First-principles data

When monoclinic Ge7F16 [Cc, monoclinic] is calculated with r²SCAN, the unit-cell volume is 1389 Å³, the number of atoms in the cell is 92 and the volume per atom is 15.10 Å³.
When BaCrFeP2O8 [R3] is calculated with CHGNet 0.3.0 (machine-learned potential), the unit-cell volume (hexagonal axes, 39 atoms) is 509.4 Å³.
We ran r²SCAN on B2 RhIn and found that its unit-cell volume is 32.96 Å³, its number of atoms in the cell is 2 and its volume per atom is 16.48 Å³.
We ran PBEsol on rhombohedral KTaO3 [R-3, rhombohedral] and found that its unit-cell volume (hexagonal axes) is 454.2 Å³ and its number of formula units Z is 6.
When orthorhombic Sc11Mg9Rh4 [Cmmm, orthorhombic] is calculated with r²SCAN, the unit-cell volume is 1015 Å³, the number of formula units Z is 2 and the volume per atom is 21.14 Å³.
We ran r²SCAN+rVV10 on trigonal KCOF3 [P-3m1, trigonal] and found that its unit-cell volume is 190.4 Å³ and its number of atoms in the cell is 12.
When tetragonal Ag5FI4 [I4/mmm, tetragonal] is calculated with WC, the unit-cell volume (20 atoms) is 515.3 Å³.
We ran r²SCAN+rVV10 on tetragonal Sr3Ga2O6 [I4/mmm, tetragonal] and found that its unit-cell volume is 296.1 Å³ and its number of atoms in the cell is 22.
When K2CrAs2 [Cmcm] is calculated with r²SCAN, the unit-cell volume is 576.0 Å³ and the number of formula units Z is 4.
We ran PET-OMat-S+D3(BJ) (machine-learned potential) on orthorhombic C2N2S2 [P212121, orthorhombic] and found that its unit-cell volume is 455.2 Å³ and its number of atoms in the cell is 24.
We ran vdW-DF-cx on triclinic CuMnO2 [P-1, triclinic] and found that its unit-cell volume (4 atoms) is 44.57 Å³.
We ran r²SCAN+U+rVV10 on triclinic Bi3NiO6 [P-1, triclinic] and found that its unit-cell volume (Z = 4) is 560.0 Å³.
We ran HSE06 on cubic Ba3WO6 [Fm-3m, cubic] and found that its unit-cell volume is 689.2 Å³ and its number of formula units Z is 4.
We ran r²SCAN+D3(BJ) on TaNbO4 [R3m] and found that its unit-cell volume (hexagonal axes) is 221.3 Å³ and its number of formula units Z is 3.
We ran PET-OMAD-S (machine-learned potential) on tetragonal NbAgGa2 [P4/mmm, tetragonal] and found that its unit-cell volume is 63.59 Å³ and its number of atoms in the cell is 4.
When orthorhombic BeZn3S4 [Amm2, orthorhombic] is calculated with r²SCAN-L, the unit-cell volume (Z = 2) is 291.6 Å³ and the volume per atom is 18.22 Å³.